First-principles data

| Compound | Symmetry | Method | Magnetic moment [μB/formula unit] |
|---|---|---|---|
| Cs2PbBr6 | P2_1/c | r2SCAN+rVV10 | 0.00 |
| BaPtTe2 | Cmcm | r²SCAN | 0.00 |
| KNaB2O4 | Pmn21 | HSE | 0.00 |
| Y2RuSi2 | C2/m | r²SCAN | 0.27 |